Calculated properties

When Al4AsP3 (P-43m, No. 215) is calculated with PET-OMat-S (machine-learned potential), the unit cell volume is 172.0 Å³ and the number of atoms in the cell is 8.
When RaSrSe2 (R-3m, No. 166) is calculated with PET-MAD-S 1.6 (machine-learned potential), the unit cell volume (hexagonal axes, 12 atoms) is 423.0 Å³.
We ran r²SCAN+rVV10 on Cu2HgF8 (I422, No. 97) and found that its unit cell volume is 283.8 Å³ and its number of formula units Z is 2.
We ran DFT-PBEsol on MoNbAl6 (C2/m) and found that its unit cell volume is 244.1 Å³ and its number of atoms in the cell is 16.
We ran r²SCAN+rVV10 on K2Mg3S4 (P2/c, No. 13) and found that its unit cell volume (18 atoms) is 445.0 Å³.
We ran rSCAN on ZrCoGa5 (P4/mmm, No. 123) and found that its unit cell volume is 110.6 Å³ and its number of formula units Z is 1.
When Sr2Ag6ZnIn (C2/m, No. 12) is calculated with DFT-r2SCAN, the unit cell volume is 493.0 Å³ and the number of formula units Z is 2.
We ran DFT-r2SCAN on beta-LiZnPO4·H2O and found that its unit cell volume (Z = 8) is 824.0 Å³ and its volume per atom is 10.30 Å³.
When Tl3P11 (Cm, No. 8) is calculated with r²SCAN+rVV10, the unit cell volume is 670.9 Å³ and the number of atoms in the cell is 28.
We ran Stillinger-Weber (force field) on Zn2SSe (Cm, No. 8) and found that its unit cell volume is 343.2 Å³ and its number of formula units Z is 4.
We ran DFT-r2SCAN on Li2ZnS2 (R3m, No. 160) and found that its unit cell volume (hexagonal axes, 15 atoms) is 262.3 Å³.
When Ru2SbS (Pmm2) is calculated with SevenNet-0 (machine-learned potential) (remark: doubtful: it relaxed to a cell whose proportions differ from the given one's by over 8%), the unit cell volume is 66.40 Å³, the number of formula units Z is 1 and the volume per atom is 16.60 Å³.
When V4CrAl3 (Pmmm) is calculated with DFT-r2SCAN, the unit cell volume is 114.9 Å³ and the number of formula units Z is 1.
We ran PBE0 on MgTi8Sn7F48 (Fm-3m, No. 225) and found that its unit cell volume (Z = 4) is 4820 Å³.
When cadmium selenochromite spinel is calculated with MACE-MPA-0 (machine-learned potential), the unit cell volume is 1297 Å³ and the number of atoms in the cell is 56.
When tin(IV) oxide (Pccn, No. 56) is calculated with DFT-PBEsol, the unit cell volume (24 atoms) is 433.6 Å³.
When CdV2O6 (Amm2) is calculated with DFT-HSE06, the unit cell volume (18 atoms) is 310.3 Å³ and the volume per atom is 17.24 Å³.
When W2AlSb3 (P-4m2) is calculated with rSCAN, the unit cell volume is 117.5 Å³, the number of formula units Z is 1 and the volume per atom is 19.59 Å³.
When SrNiBr6 (R-3, No. 148) is calculated with DFT-r2SCAN, the unit cell volume (hexagonal axes) is 702.0 Å³, the number of atoms in the cell is 24 and the volume per atom is 29.25 Å³.
When W5Mo (P4/mmm, No. 123) is calculated with r²SCAN+SOC, the unit cell volume is 95.21 Å³ and the number of formula units Z is 1.
We ran DFT-PBE on α-tungsten monocarbide and found that its unit cell volume (Z = 1) is 21.10 Å³.
When CaY3Co (C2/m) is calculated with DFT-r2SCAN, the unit cell volume (Z = 4) is 608.0 Å³ and the volume per atom is 30.40 Å³.
When HfTi3Nb2N6 (P3m1, No. 156) is calculated with CHGNet 0.3.0 (machine-learned potential), the unit cell volume is 124.8 Å³ and the number of formula units Z is 1.
When Li2MnO2 (I-42d, No. 122) is calculated with DFT-HSE06, the unit cell volume (Z = 4) is 215.6 Å³.